compound; space group; system; experiment; method; result
Ti4FeSb2; I4/mcm; -; -; r²SCAN; "E_hull 33 meV atom⁻¹; cohesion energy 4.53 eV/atom; N(EF) 0.56 per eV per atom; bare linear specific-heat coefficient γb 9.24 mJ/(mol K²); theoretical density 6.26 g/cm3; E_form (SOC) -0.455 eV/atom"
CuMnGaSe3; Cm, #8; -; -; r²SCAN; "isochoric heat capacity CV at T = 50 K 52.2 J/(mol K); isochoric heat capacity CV at T = 100 K 100.2 J/(mol K); isochoric heat capacity CV at T = 200 K 133.2 J/(mol K); isochoric heat capacity CV at T = 298 K 141.6 J/(mol K); isochoric heat capacity CV at T = 600 K 147.6 J/(mol K); isochoric heat capacity CV at T = 1000 K 148.8 J/(mol K)"
Y2CuIr; P4/mmm, #123; -; -; PET-OMAD-S (machine-learned potential); "average linear CTE at room temperature 11.56 10⁻⁶/K; Gruneisen gamma at room temperature 1.747; isobaric heat capacity at room temperature 98.52 J/(mol K); 298.15 K entropy 163.40 J/(mol K)"
La3NiRh8; R-3m; -; -; r²SCAN; "E_hull 31 meV atom⁻¹; cohesion energy 5.52 eV/atom; N(EF) 0.90 per eV per atom; bare linear specific-heat coefficient γb 25.4 mJ/(mol K²); theoretical density 10.12 g/cm3"
FeCo4Mn; P6/mmm, #191; -; -; PBEsol+DMFT; Sommerfeld coefficient 68.76 mJ/(mol K²)
Ti5AgSb3; P63/mcm, #193; -; -; r²SCAN; "E_hull 24 meV atom⁻¹; cohesion energy 4.24 eV/atom; N(EF) 0.58 per eV per atom; bare linear specific-heat coefficient γb 12.42 mJ/(mol K²); theoretical density 7.18 g/cm3; E_form (SOC) -0.474 eV/atom"
Y4AgGa3; P4/mmm, #123; -; -; r²SCAN; "E_hull 69 meV atom⁻¹; cohesion energy 4.07 eV/atom; N(EF) 0.51 per eV per atom; bare linear specific-heat coefficient γb 9.52 mJ/(mol K²); theoretical density 6.05 g/cm3"
C40 chromium disilicide (CrSi2); -; -; standard entropy = 13.96 cal/(mol K) (298 K); r²SCAN; "vibrational entropy at 50 K 0.6 J/(mol K); vibrational entropy at 100 K 6.3 J/(mol K); vibrational entropy at 200 K 28.8 J/(mol K); vibrational entropy at 298 K 50.4 J/(mol K); vibrational entropy at 600 K 96.9 J/(mol K); vibrational entropy at 1000 K 133.5 J/(mol K)"
Sc4Pd2ZnIn; R-3m, #166; -; -; r²SCAN; "E_hull 52 meV atom⁻¹; cohesion energy 4.18 eV/atom; N(EF) 0.63 per eV per atom; bare linear specific-heat coefficient γb 11.92 mJ/(mol K²); theoretical density 6.21 g/cm3"
Ti2ZnAl3 (100); Cmmm, #65; slab thickness = 3.8 Å; -; PBEsol+DMFT; Sommerfeld coefficient 21.000 mJ/(mol K²)
MoN2F5; Immm; -; -; r²SCAN+U+rVV10; "isochoric heat capacity CV at T = 50 K 62.4 J/(mol K); isochoric heat capacity CV at T = 100 K 106.4 J/(mol K); isochoric heat capacity CV at T = 200 K 144.8 J/(mol K); isochoric heat capacity CV at T = 298 K 163.2 J/(mol K); isochoric heat capacity CV at T = 600 K 183.2 J/(mol K); isochoric heat capacity CV at T = 1000 K 191.2 J/(mol K)"
Mg31TlGe16; I-43m, #217; element: Tl; -; a learned potential, harmonic, at constant volume, without any electrons' part, on a structure that the potential relaxed and DFT didn't; MLIP harmonic CV(298 K) 1109 J/(mol K)